First-principles data

## Bi2In2Se5 (P-3m1)
HSE06 + SOC results
S_undoped(300 K) with DOS scattering: 0 μV/K
S_undoped(600 K) with DOS scattering: -1 μV/K
S_undoped(900 K) with DOS scattering: 1 μV/K

## AgSbS (Pnma)
r2SCAN + SOC results
remark: The undoped crystal's own electrons and holes change the coefficient by 10 μV/K or more up to 10¹⁸ per cm³ at 300 K, up to 10¹⁹ at 600 K and up to 10²⁰ at 900 K, and the second set's often at heavier doping and lower temperature too. Those values, of which some even have their sign reversed, hang on the gap, and on giving electrons and holes the same relaxation time. r2SCAN usually makes a gap too narrow
S_undoped(300 K) with DOS scattering: 350 μV/K
S_undoped(600 K) with DOS scattering: 113 μV/K
S_undoped(900 K) with DOS scattering: 14 μV/K